r²SCAN shifted to the HSE06 gap run on rhombohedral TlBi(SeO4)2 (space group R-3, #148) finished: onset of direct absorption at 1 per μm = 4.64 eV, computed onset above band gap = 0.04 eV, onset of direct absorption at 10 per μm = 4.96 eV, direct absorption at 589 nm = 0.00 per μm, efficiency of an ideal solar cell 0.5 μm thick by direct absorption = 0.0 %
r²SCAN+U+rVV10 shifted to the HSE06 gap run on NaBiMnCl6 (space group P-31c) finished: onset of direct absorption at 1 per μm = 4.70 eV, computed onset above band gap = 0.01 eV, onset of direct absorption at 10 per μm = 4.98 eV, direct absorption at 589 nm = 0.00 per μm, efficiency of an ideal solar cell 0.5 μm thick by direct absorption = 0.0 %
r²SCAN shifted to the HSE06 gap run on orthorhombic ZrSn3F10 (space group Cmcm, #63) finished: onset of direct absorption at 1 per μm = 5.41 eV, computed onset above band gap = 0.28 eV, onset of direct absorption at 10 per μm = 5.61 eV, direct absorption at 589 nm = 0.00 per μm, efficiency of an ideal solar cell 0.5 μm thick by direct absorption = 0.0 %
r²SCAN+U+rVV10 shifted to the HSE06 gap run on trigonal KVSbI6 (space group P312, #149) finished: onset of direct absorption at 1 per μm = 2.78 eV, computed onset above band gap = 0.12 eV, onset of direct absorption at 10 per μm = 2.94 eV, direct absorption at 589 nm = 0.00 per μm, efficiency of an ideal solar cell 0.5 μm thick by direct absorption = 7.0 %
r²SCAN+rVV10 shifted to the HSE06 gap run on C6H9AsO6 (space group R3c) finished: onset of direct absorption at 1 per μm = 6.40 eV, computed onset above band gap = 0.08 eV, onset of direct absorption at 10 per μm = 6.41 eV, direct absorption at 589 nm = 0.00 per μm, efficiency of an ideal solar cell 0.5 μm thick by direct absorption = 0.0 %
r²SCAN+rVV10 shifted to the HSE06 gap run on Fr3O4At (space group Imm2) finished: onset of direct absorption at 1 per μm = 3.17 eV, computed onset above band gap = 0.16 eV, onset of direct absorption at 10 per μm = 4.06 eV, direct absorption at 589 nm = 0.00 per μm, efficiency of an ideal solar cell 0.5 μm thick by direct absorption = 3.0 %
r²SCAN shifted to the HSE06 gap run on K2CuPdF6 (space group I4/mmm) finished: onset of direct absorption at 1 per μm = 3.54 eV, computed onset above band gap = 0.27 eV, onset of direct absorption at 10 per μm = 3.61 eV, direct absorption at 589 nm = 0.00 per μm, efficiency of an ideal solar cell 0.5 μm thick by direct absorption = 1.0 %
r²SCAN+rVV10 shifted to the HSE06 gap run on monoclinic C4H7Cl3O (space group P21/c, #14) finished: onset of direct absorption at 1 per μm = 6.82 eV, computed onset above band gap = 1.61 eV, onset of direct absorption at 10 per μm = 7.38 eV, direct absorption at 589 nm = 0.00 per μm, efficiency of an ideal solar cell 0.5 μm thick by direct absorption = 0.0 %